Simulation summary

With r²SCAN, we obtain for YbLuRh<sub>4</sub> (F-43m) a V<sub>zz</sub> at the Lu nucleus of 0.05 ×10²¹ V/m², an asymmetry parameter η of the Lu EFG tensor of 0.00, an abs(C<sub>Q</sub>) for Lu of 4.34 MHz, a highest pure quadrupole resonance frequency of lutetium of 0.930 MHz, a V<sub>zz</sub> at the Rh nucleus of -4.01 ×10²¹ V/m² and an asymmetry parameter η of the Rh EFG tensor of 0.01.
With r2SCAN+U, we obtain for Na<sub>3</sub>CoO<sub>3</sub> (P-1) a V<sub>zz</sub> at the Co nucleus of -8.21 ×10²¹ V/m², an asymmetry parameter η of the Co EFG tensor of 0.98, an abs(C<sub>Q</sub>) for Co of 83.3 MHz and a highest pure quadrupole resonance frequency of cobalt of 16.0 MHz.
With r2SCAN+rVV10, we obtain for HfSnSe<sub>4</sub> (P2/m) a V<sub>zz</sub> at the Hf nucleus of 6.20 ×10²¹ V/m², an asymmetry parameter η of the Hf EFG tensor of 0.83, an abs(C<sub>Q</sub>) for Hf of 505 MHz, a highest pure quadrupole resonance frequency of hafnium of 100 MHz, a V<sub>zz</sub> at the Sn nucleus of 6.69 ×10²¹ V/m² and an asymmetry parameter η of the Sn EFG tensor of 0.13.
Calculations on Ti4Fe7Ge6 (Im-3m) with r²SCAN yield a V<sub>zz</sub> at the Ti nucleus of 6.64 ×10²¹ V/m², an asymmetry parameter η of the Ti EFG tensor of 0.02, an abs(C<sub>Q</sub>) for Ti of 39.7 MHz, a highest pure quadrupole resonance frequency of titanium of 8.50 MHz, a V<sub>zz</sub> at the Ge nucleus of -2.86 ×10²¹ V/m² and an asymmetry parameter η of the Ge EFG tensor of 0.83.
With r²SCAN, we obtain for Y6GeC2S3 (C2/m) a V<sub>zz</sub> at the Ge nucleus of 7.54 ×10²¹ V/m², an asymmetry parameter η of the Ge EFG tensor of 0.44, an abs(C<sub>Q</sub>) for Ge of 35.7 MHz, a highest pure quadrupole resonance frequency of germanium of 5.86 MHz, a V<sub>zz</sub> at the C nucleus of 0.35 ×10²¹ V/m² and an asymmetry parameter η of the C EFG tensor of 0.50.
Calculations on ordered Ta<sub>0.5</sub>Nb<sub>0.5</sub>Co<sub>2</sub> (F-43m) with r²SCAN yield a V<sub>zz</sub> at the Ta nucleus of 0.00 ×10²¹ V/m², a V<sub>zz</sub> at the Nb nucleus of 0.00 ×10²¹ V/m², a V<sub>zz</sub> at the Co nucleus of -3.76 ×10²¹ V/m², an asymmetry parameter η of the Co EFG tensor of 0.00, an abs(C<sub>Q</sub>) for Co of 38.2 MHz and a highest pure quadrupole resonance frequency of cobalt of 8.18 MHz.
Calculations on MnNb<sub>4</sub>Te<sub>8</sub> (P6<sub>3</sub>/mmc) with r2SCAN+rVV10 yield a V<sub>zz</sub> at the Mn nucleus of -1.70 ×10²¹ V/m², an asymmetry parameter η of the Mn EFG tensor of 0.00, an abs(C<sub>Q</sub>) for Mn of 13.6 MHz and a highest pure quadrupole resonance frequency of manganese of 4.07 MHz.
With r²SCAN, we obtain for CrFe<sub>2</sub>AlC (P4/mmm) a V<sub>zz</sub> at the Cr nucleus of -12.2 ×10²¹ V/m², an asymmetry parameter η of the Cr EFG tensor of 0.02, an abs(C<sub>Q</sub>) for Cr of 44.3 MHz, a highest pure quadrupole resonance frequency of chromium of 22.2 MHz, a V<sub>zz</sub> at the Fe nucleus of -10.3 ×10²¹ V/m² and an asymmetry parameter η of the Fe EFG tensor of 0.25.
With r²SCAN, we obtain for Sr<sub>2</sub>CaZn<sub>6</sub> (P6/mmm) a V<sub>zz</sub> at the Sr nucleus of -2.93 ×10²¹ V/m², an asymmetry parameter η of the Sr EFG tensor of 0.00, an abs(C<sub>Q</sub>) for Sr of 21.6 MHz, a highest pure quadrupole resonance frequency of strontium of 3.61 MHz, a V<sub>zz</sub> at the Ca nucleus of -0.41 ×10²¹ V/m² and an asymmetry parameter η of the Ca EFG tensor of 0.00.
Calculations on Ba<sub>2</sub>CdThTe<sub>5</sub> (Cmc2<sub>1</sub>) with r2SCAN+rVV10 yield a V<sub>zz</sub> at the Cd nucleus of 12.3 ×10²¹ V/m², an asymmetry parameter η of the Cd EFG tensor of 0.47, a V<sub>zz</sub> at the Th nucleus of -11.8 ×10²¹ V/m², an asymmetry parameter η of the Th EFG tensor of 0.77, an abs(C<sub>Q</sub>) for Th of 889 MHz and a highest pure quadrupole resonance frequency of thorium of 244 MHz.
Calculations on Sr<sub>2</sub>Au<sub>3</sub> (Immm) with r²SCAN yield a V<sub>zz</sub> at the Sr nucleus of -3.68 ×10²¹ V/m², an asymmetry parameter η of the Sr EFG tensor of 0.89, an abs(C<sub>Q</sub>) for Sr of 27.1 MHz and a highest pure quadrupole resonance frequency of strontium of 4.22 MHz.
Calculations on Ca<sub>2</sub>La<sub>3</sub>Sn<sub>4</sub> (P2<sub>1</sub>/c) with r²SCAN yield a V<sub>zz</sub> at the Ca nucleus of 1.34 ×10²¹ V/m², an asymmetry parameter η of the Ca EFG tensor of 0.97, an abs(C<sub>Q</sub>) for Ca of 1.32 MHz and a highest pure quadrupole resonance frequency of calcium of 0.255 MHz.
Calculations on SrNiPd<sub>2</sub>In<sub>4</sub> (R-3m) with r²SCAN yield a V<sub>zz</sub> at the Sr nucleus of 1.16 ×10²¹ V/m², an asymmetry parameter η of the Sr EFG tensor of 0.00, an abs(C<sub>Q</sub>) for Sr of 8.59 MHz, a highest pure quadrupole resonance frequency of strontium of 1.43 MHz, a V<sub>zz</sub> at the Pd nucleus of 0.21 ×10²¹ V/m² and an asymmetry parameter η of the Pd EFG tensor of 0.00.
Calculations on SrV<sub>2</sub>O<sub>2</sub>F<sub>8</sub> (C2/m) with r2SCAN+rVV10 yield a V<sub>zz</sub> at the Sr nucleus of 3.84 ×10²¹ V/m², an asymmetry parameter η of the Sr EFG tensor of 0.31, an abs(C<sub>Q</sub>) for Sr of 28.3 MHz, a highest pure quadrupole resonance frequency of strontium of 4.68 MHz, a V<sub>zz</sub> at the V nucleus of 1.51 ×10²¹ V/m² and an asymmetry parameter η of the V EFG tensor of 0.79.
Calculations on Mg<sub>3</sub>Pd<sub>12</sub>Sb (P4/mmm) with r²SCAN yield a V<sub>zz</sub> at the Sb nucleus of 1.06 ×10²¹ V/m², an asymmetry parameter η of the Sb EFG tensor of 0.00, an abs(C<sub>Q</sub>) for Sb of 13.9 MHz and a highest pure quadrupole resonance frequency of antimony of 4.17 MHz.
With r²SCAN, we obtain for La<sub>2</sub>YIn (P4/mmm) a V<sub>zz</sub> at the La nucleus of 12.4 ×10²¹ V/m², an asymmetry parameter η of the La EFG tensor of 0.77, an abs(C<sub>Q</sub>) for La of 62.0 MHz, a highest pure quadrupole resonance frequency of lanthanum of 12.4 MHz, a V<sub>zz</sub> at the Y nucleus of 3.20 ×10²¹ V/m² and an asymmetry parameter η of the Y EFG tensor of 0.00.
Calculations on Nb<sub>2</sub>Ni<sub>3</sub>Ru<sub>3</sub> (Pmmm) with r²SCAN yield a V<sub>zz</sub> at the Nb nucleus of 0.41 ×10²¹ V/m², an asymmetry parameter η of the Nb EFG tensor of 0.52, an abs(C<sub>Q</sub>) for Nb of 3.20 MHz and a highest pure quadrupole resonance frequency of niobium of 0.522 MHz.
Calculations on Bi<sub>2</sub>MoO<sub>6</sub> (Pbca) with r²SCAN yield a V<sub>zz</sub> at the Bi nucleus of -34.8 ×10²¹ V/m², an asymmetry parameter η of the Bi EFG tensor of 0.33, an abs(C<sub>Q</sub>) for Bi of 355 MHz, a highest pure quadrupole resonance frequency of bismuth of 58.6 MHz, a V<sub>zz</sub> at the Mo nucleus of -15.2 ×10²¹ V/m² and an asymmetry parameter η of the Mo EFG tensor of 0.13.
With r2SCAN+rVV10, we obtain for Na₄UTe₅ (I4/m) a V<sub>zz</sub> at the Na nucleus of 0.47 ×10²¹ V/m², an asymmetry parameter η of the Na EFG tensor of 0.60, an abs(C<sub>Q</sub>) for Na of 1.19 MHz and a highest pure quadrupole resonance frequency of sodium of 0.629 MHz.
Calculations on Sr<sub>2</sub>AgZn<sub>3</sub> (Cm) with r²SCAN yield a V<sub>zz</sub> at the Ag nucleus of 4.97 ×10²¹ V/m² and an asymmetry parameter η of the Ag EFG tensor of 0.09.
With r²SCAN, we obtain for YSc<sub>2</sub>AuO (P4/mmm) a V<sub>zz</sub> at the O nucleus of -0.80 ×10²¹ V/m², an asymmetry parameter η of the O EFG tensor of 0.00, an abs(C<sub>Q</sub>) for O of 0.492 MHz and a highest pure quadrupole resonance frequency of oxygen of 0.148 MHz.
Calculations on Ba<sub>5</sub>BiAs<sub>2</sub> (I4/mcm) with r2SCAN+rVV10 yield a V<sub>zz</sub> at the Bi nucleus of -2.73 ×10²¹ V/m², an asymmetry parameter η of the Bi EFG tensor of 0.00, an abs(C<sub>Q</sub>) for Bi of 27.8 MHz, a highest pure quadrupole resonance frequency of bismuth of 4.64 MHz and an asymmetry parameter η of the As EFG tensor of 0.99.
Calculations on Na<sub>3</sub>Rh<sub>3</sub>TiS<sub>8</sub> (R-3m) with r²SCAN yield a V<sub>zz</sub> at the Na nucleus of 0.38 ×10²¹ V/m², an asymmetry parameter η of the Na EFG tensor of 0.62, an abs(C<sub>Q</sub>) for Na of 0.943 MHz, a highest pure quadrupole resonance frequency of sodium of 0.501 MHz, a V<sub>zz</sub> at the Rh nucleus of -3.54 ×10²¹ V/m² and an asymmetry parameter η of the Rh EFG tensor of 0.02.
With r2SCAN+rVV10, we obtain for ZrTe5 (Cm) a V<sub>zz</sub> at the Zr nucleus of -3.48 ×10²¹ V/m², an asymmetry parameter η of the Zr EFG tensor of 0.65, an abs(C<sub>Q</sub>) for Zr of 14.8 MHz and a highest pure quadrupole resonance frequency of zirconium of 4.16 MHz.